## Fr<sub>2</sub>U<sub>3</sub>S<sub>6</sub> (C2/m, no. 12)
r²SCAN+rVV10 results
Fermi-level density of states: 0.34 per eV per atom

## Na4Pu3HfS8 (R-3m)
DFT (r2SCAN) results
Fermi-level density of states: 0.50 per eV per atom

## BaAu<sub>4</sub>Sb<sub>4</sub> (P4<sub>2</sub>/n, no. 86)
r²SCAN+rVV10 results
Fermi-level density of states: 0.30 per eV per atom

## PdPtAg (P3m1, no. 156)
DFT (r2SCAN) results
Fermi-level density of states: 1.02 per eV per atom

## SrCu<sub>5</sub>Ga<sub>2</sub> (Immm, no. 71)
DFT (r2SCAN) results
Fermi-level density of states: 0.39 per eV per atom

## CaMg<sub>2</sub>Pd<sub>2</sub>Sn<sub>2</sub> (R-3m, no. 166)
DFT (r2SCAN) results
Fermi-level density of states: 0.45 per eV per atom

## Zr<sub>4</sub>NbZn<sub>5</sub> (P4/mmm, no. 123)
DFT (r2SCAN) results
Fermi-level density of states: 0.28 per eV per atom

## Ba<sub>3</sub>RhC<sub>4</sub> (C2/m, no. 12)
DFT (r2SCAN) results
Fermi-level density of states: 0.41 per eV per atom